Formula & Symmetry & Method & Result \\
\hline
zinc-blende SnC & - & r2SCAN meta-GGA & unit cell volume (8 atoms) 128.9 Å³ \\
orthorhombic Ta$_{5}$ZrB$_{4}$ & Amm2 & GGA-PBE & cell volume V 261.2 Å³; number of formula units Z 2 \\